Computed values

BaPtZn2Ge (I4mm) by DFT (PBEsol) => phonon-limited resistivity at 300 K 26.4 μΩ cm
AgMg (110)/rhombohedral perovskite-structured LaAlO3 (10−14) interface by r2SCAN+rVV10 (remark: this method failed a lab check: a work of adhesion's change between two substrates) => work of separation 0.95 J/m², work of adhesion (at most twice the metal's surface energy) 0.95 J/m², contact angle 98 degrees
amorphous In95Zn5 oxide by r2SCAN+rVV10 (remark: a learned potential made the glass) => Cahill-Pohl minimum thermal conductivity at 300 K 0.85 W/(m K), Cahill-Pohl minimum thermal conductivity at high temperature 0.94 W/(m K), longitudinal speed of sound 4.76 km/s, transverse speed of sound 2.40 km/s
ordered ZnTe0.5Se0.5 (I-42d), substitutional Li on the Zn site (Li_Zn) by r2SCAN+rVV10 with HSE06 band edges => transition level above valence band (0/-1) 0.06 eV, transition level below conduction band (0/-1) 2.23 eV
Ge2Si2Y3 (C2/m) by DFT (r2SCAN) => nearest neighbours (Si–Si) 2.40 Å, nearest neighbours (Ge–Si) 2.42 Å, nearest neighbours (Y–Si) 2.92 Å
C2N2TaW3 (P3m1) by PET-OMAD-S (machine-learned potential) => lowest optical phonon at the zone centre (negative if imaginary) 93.15 cm⁻¹
ordered Mg0.75Zn0.25Te (P-43m) by HSE06, with r2SCAN's spin-orbit correction => calculated band gap in the photodiode 2.56 eV
BrIInRb (P4/mmm) by r2SCAN+rVV10 => electron mass (in the ab plane) 0.30 m_e, electron mass (along c) 0.94 m_e
AgMgY2 (P4/mmm) by DFT (PBEsol) => elastic Debye temperature 262.1 K
Co2Si2Ti (I4/mmm) by AM05 => lowest optical phonon at the zone centre (negative if imaginary) 182.3 cm⁻¹
ordered AgIn0.5Al0.5Se2 (I-4), at 300 K by r2SCAN+rVV10 => lattice thermal conductivity within one 100 nm grain (a) 0.48 W/(m K), lattice thermal conductivity within one 100 nm grain (b) 0.48 W/(m K), lattice thermal conductivity within one 100 nm grain (c) 0.41 W/(m K)
C3Ho2Mo2 (C2/m) by DFT (r2SCAN) => field gradient Vzz (Mo) -18.1 ×10²¹ V/m², field gradient's asymmetry (Mo) 0.34, quadrupole coupling size (Mo) 9.63 MHz, highest NQR line (Mo) 2.83 MHz
ordered PbSi1.5Ge2.5 (R3m) by DFT (r2SCAN) (remark: doubtful; metallic, and in good metals electrons carry most of the heat; the lattice part leaves out scattering by electrons, so may be too high) => lattice thermal conductivity along the c axis at 300 K 5.285 W/(m K)
Nb4Ta5Ti (C2/m) by DFT (r2SCAN) => interband ε2 (3 eV) 17, interband ε2 (5 eV) 20
W2TeSeS2 (Amm2) by r2SCAN+rVV10 => free path beyond which half of the heat is carried at 300 K by the Boltzmann equation in r2SCAN 163.9 nm, mean lattice thermal conductivity with one isotope of each element at 300 K by the Boltzmann equation in r2SCAN 30.59 W/(m K), share of the heat-carrying phonons' scattering that is by four-phonon collisions at 300 K by the Boltzmann equation in r2SCAN 2.5 %
IrMgSc2 (P4/mmm) by DFT (r2SCAN) (remark: elastically unstable) => elastic constant (C11) 80.5 GPa, elastic constant (C12) 114 GPa, elastic constant (C13) 63.3 GPa, elastic constant (C33) 69.8 GPa, elastic constant (C44) 66.6 GPa, elastic constant (C66) 40.0 GPa